CsPbScF$_6$ [No. 149] by r2SCAN shifted to the HSE06 gap + spin-orbit coupling -> refractive index at long wavelengths 1.52, electronic permittivity 2.30, refractive index at 589 nm 1.54, birefringence at long wavelengths 0.037, birefringence at 589 nm 0.038, Abbe number 42